{"formula": "Ti4Be4Pb2Sr3O17", "sg": "C2", "xc": "HSE06", "computed band gap [eV]": 3.52}
{"formula": "NaFeSe2O8", "sg": "C2/m", "xc": "HSE06", "computed band gap [eV]": 3.62}